We ran vdW-DF2 on In4Al2P3Sb3 (space group P3m1) and found that its cell volume (Z = 1) is 378.2 Å³.
When Sc4In2O (space group I4/mmm) is calculated with r2SCAN meta-GGA, the cell volume (Z = 2) is 286.5 Å³ and the volume per atom is 20.46 Å³.
When BaS6SnSr4 (space group C2/m) is calculated with DFT-LDA, the unit cell volume (24 atoms) is 633.4 Å³ and the volume per atom is 26.39 Å³.
When Li2Sb2SeS3 (space group P1) is calculated with PET-OMat-S (machine-learned potential), the conventional cell volume is 180.6 Å³, the number of formula units Z is 1 and the volume per atom is 22.57 Å³.
When NaCl-type silver iodide is calculated with PBE+D4, the unit-cell volume is 222.3 Å³ and the number of formula units Z is 4.
When Li2SrCrO4 (space group I-42m) is calculated with r2SCAN+U, the cell volume (16 atoms) is 187.7 Å³.
We ran HSE06 hybrid DFT on MoSnTi6 (space group Pm-3) and found that its volume of the conventional unit cell (Z = 1) is 137.6 Å³ and its volume per atom is 17.20 Å³.
We ran r2SCAN meta-GGA on SrIr2GaSi (space group P4/nmm) and found that its volume of the unit cell is 180.6 Å³ and its number of formula units Z is 2.
When Al2Co3Ga2Mn (space group P4mm) is calculated with MACE-MPA-0 (machine-learned potential), the cell volume (Z = 2) is 195.5 Å³.
We ran revPBE on Mg7Si4O14(OH)2 (space group C2) and found that its volume of the conventional unit cell is 573.0 Å³ and its number of formula units Z is 2.
We ran r2SCAN meta-GGA on Mg5Ag (space group P6322) and found that its cell volume is 248.4 Å³ and its number of formula units Z is 2.
We ran r2SCAN+rVV10 on pyrite-type MgSe2 and found that its unit cell volume (Z = 4) is 267.5 Å³.
We ran DFT (PBEsol) on MgAgSb (space group F-43m) and found that its cell volume is 270.8 Å³ and its number of formula units Z is 4.
When tin carbide (SnC) (space group P42/mnm) is calculated with PET-OMAD-S+D3(BJ) (machine-learned potential), the conventional cell volume is 131.2 Å³ and the number of formula units Z is 4.
When Mg2Pd3Zn (space group P4/mmm) is calculated with N12, the cell volume (6 atoms) is 90.16 Å³.
When rutile tin dioxide is calculated with DFT (PBE), the conventional cell volume is 77.30 Å³ and the number of formula units Z is 2.
When CoGe4Ir2 (space group C2/m) is calculated with DFT (PBEsol), the unit cell volume (14 atoms) is 209.1 Å³.
When strontium monofluorophosphate (SrPO3F) (space group P21/c) is calculated with r2SCAN meta-GGA, the unit cell volume is 329.3 Å³ and the number of formula units Z is 4.
We ran r2SCAN+rVV10 on zinc-blende GaSb (space group F-43m) and found that its conventional cell volume (Z = 4) is 228.3 Å³ and its volume per atom is 28.53 Å³.
When PdNiGeSi (space group Pmm2) is calculated with DFT (PBE), the unit cell volume (4 atoms) is 56.06 Å³.
When AuO2Sr (space group C2/m) is calculated with HSE06 hybrid DFT, the unit cell volume is 254.5 Å³ and the number of atoms in the cell is 16.
When Hf3Zr2S6Se4 (space group P3m1) is calculated with PET-OMat-S+D3(BJ) (machine-learned potential), the unit cell volume is 340.8 Å³, the number of atoms in the cell is 15 and the volume per atom is 22.72 Å³.
We ran r2SCAN+D3(BJ)-ATM on AsGa2S3Sc (space group Cm) and found that its unit cell volume is 337.8 Å³ and its number of formula units Z is 2.
We ran GFN1-xTB (tight binding) on ordered PbS0.25Se0.25Te0.5 (space group P4mm) and found that its unit-cell volume (8 atoms) is 218.2 Å³.
We ran LDA+SOC on ReRh2 (space group Immm) and found that its unit cell volume is 81.38 Å³ and its number of formula units Z is 2.
We ran DFT-LDA on As2BeCs4 (space group R-3m) and found that its cell volume (hexagonal axes, 21 atoms) is 819.4 Å³ and its volume per atom is 39.02 Å³.
When Bi4Sc5Te (space group Immm) is calculated with r2SCAN meta-GGA, the unit cell volume is 537.6 Å³ and the number of atoms in the cell is 20.
We ran DFT (PBE) on CHfNTi (space group R3m) and found that its unit cell volume (hexagonal axes, Z = 3) is 132.9 Å³ and its volume per atom is 11.08 Å³.
When Mg3PbSe4 (space group Pm-3m) is calculated with r2SCAN+rVV10, the unit-cell volume is 184.2 Å³ and the number of formula units Z is 1.
We ran AM05 on IrTi2 (space group I4/mcm) and found that its conventional cell volume is 197.1 Å³ and its number of atoms in the cell is 12.
We ran HSE06 hybrid DFT on SrZn (space group Cmcm) and found that its volume of the conventional unit cell (8 atoms) is 263.0 Å³.
When HfLiRhSn (space group F-43m) is calculated with r2SCAN+rVV10, the unit cell volume (Z = 4) is 260.5 Å³.